IrPd₂Pt₉ [P4/mmm, #123] was studied in DFT (r2SCAN), where its unit-cell volume equals 181.3 Å³ and its number of formula units Z equals 1. Within DFT (LDA), BAl₃N₃P [Amm2, #38] is found to have a cell volume (16 atoms) of 173.2 Å³. AgFeOS [R3m, #160] was studied in DFT (PBE), where its unit-cell volume (hexagonal axes, 12 atoms) equals 161.9 Å³. Within MACE-MPA-0 (machine-learned potential), TiPdCu₂ [Pmmn, #59] is found to have a unit-cell volume (Z = 2) of 110.6 Å³. Within hybrid DFT (HSE06), rock-salt PbSe [Fm3̄m, #225] is found to have a conventional cell volume (Z = 4) of 235.1 Å³. ZnPbSe₂ [P4/mmm, #123] was studied in MACE-MPA-0 (machine-learned potential), where its conventional cell volume (Z = 1) equals 100.1 Å³. Within GFN1-xTB (tight binding), α-Ti [P6₃/mmc, #194] is found to have a volume of the unit cell of 36.52 Å³, a number of atoms in the cell of 2 and a volume per atom of 18.26 Å³. ErCoSn [Pnma, #62] was studied in DFT (r2SCAN), where its volume of the unit cell (Z = 4) equals 244.8 Å³ and its volume per atom equals 20.40 Å³. PdNiZnIn [F4̄3m, #216] was studied in DFT (PBEsol), where its unit cell volume (Z = 4) equals 231.4 Å³. Within DFT (PBEsol), Pb₃S₂Se [P6₃/mmc, #194] is found to have a unit cell volume (12 atoms) of 388.4 Å³ and a volume per atom of 32.37 Å³. Co₂Cu₂Al [I4/mmm, #139] was studied in DFT (PBEsol), where its volume of the unit cell (10 atoms) equals 111.3 Å³. Ca₂YFe₆P₆ [I4/mmm, #139] was studied in DFT (r2SCAN), where its cell volume equals 432.6 Å³ and its number of atoms in the cell equals 30. Within DFT (r2SCAN), Na₈P₂S [C2/m, #12] is found to have a unit cell volume of 498.1 Å³ and a number of formula units Z of 2. Mn₂Pt₃Ni₃ [P4mm, #99] was studied in PET-OMat-S (machine-learned potential), where its volume of the conventional unit cell equals 106.1 Å³, its number of formula units Z equals 1 and its volume per atom equals 13.26 Å³. Mo₂S₃Se [P3̄m1, #164] was studied in GFN1-xTB (tight binding) (remark: doubtful: it relaxed to a cell whose proportions differ from the given one's by over 8%), where its volume of the conventional unit cell equals 222.1 Å³ and its number of formula units Z equals 2. HfGeO4 [I41/a] was studied in B3LYP, where its volume of the unit cell equals 254.2 Å³ and its number of formula units Z equals 4. Within DFT (r2SCAN), Lu₆Cu₂₃ [Fm3̄m, #225] is found to have a unit cell volume (Z = 4) of 1685 Å³. Within DFT (r2SCAN), Rb₂TiSb₂ [Ibam, #72] is found to have a cell volume (20 atoms) of 821.3 Å³ and a volume per atom of 41.07 Å³. Within r2SCAN+SOC, Ba₆MgCu [I4/mmm, #139] is found to have a unit cell volume of 808.6 Å³ and a number of atoms in the cell of 16. Within SevenNet-0 (machine-learned potential), Ti₃Nb₂N₅ [R3̄m, #166] is found to have a conventional cell volume (hexagonal axes, 30 atoms) of 305.0 Å³. AlNbN₂Br₂ [Pm, #6] was studied in MACE-MPA-0+D3(BJ) (machine-learned potential) (remark: doubtful: it relaxed to a cell whose proportions differ from the given one's by over 8%), where its cell volume V (Z = 1) equals 112.6 Å³ and its volume per atom equals 18.76 Å³. Within DFT (r2SCAN), Mg₂IrO₄ [I4/mmm, #139] is found to have a unit cell volume of 144.9 Å³ and a number of atoms in the cell of 14. AcTe [Fm3̄m, #225] was studied in r2SCAN+rVV10, where its unit cell volume equals 297.5 Å³ and its number of formula units Z equals 4. thortveitite-type Zn₂V₂O₇ was studied in DFT (PBE), where its unit-cell volume (Z = 2) equals 287.1 Å³ and its volume per atom equals 13.05 Å³.